Computed values

According to HSE06 hybrid DFT, SrSiV$_2$O$_8$ (P-3) has a conventional cell volume (12 atoms) of 160.0 Å³ and a volume per atom of 13.33 Å³. At the DFT (PBEsol) level, Ta7Nb5Cr4 (P-43m) shows a volume of the unit cell of 254.7 Å³ and a number of formula units Z of 1. According to DFT (PBEsol), GaAl$_2$As$_3$ (gallium aluminum arsenide) (Imm2) has a unit-cell volume of 274.3 Å³ and a number of formula units Z of 2. According to DFT (PBE), Pb$_2$GeSiO$_8$ (C2/m) has a volume of the conventional unit cell (24 atoms) of 281.7 Å³ and a volume per atom of 11.74 Å³. At the r2SCAN+rVV10 level, Pb$_4$HgCl$_8$ (lead mercury chloride) (C2/m) shows a cell volume (26 atoms) of 813.0 Å³. According to DFT (PBE), Pb$_2$HfZrO$_6$ (lead hafnium zirconium oxide) (P4/mmm) has a unit cell volume of 145.0 Å³, a number of formula units Z of 1 and a volume per atom of 14.50 Å³. At the r2SCAN meta-GGA level, Ba$_2$La$_2$O$_5$ (barium lanthanum oxide) (P4/mmm) shows a volume of the conventional unit cell of 184.0 Å³ and a number of formula units Z of 1. At the r2SCAN meta-GGA level, intermetallic TiMo$_2$Au (P4/mmm) shows a volume of the conventional unit cell (Z = 4) of 257.3 Å³ and a volume per atom of 16.08 Å³.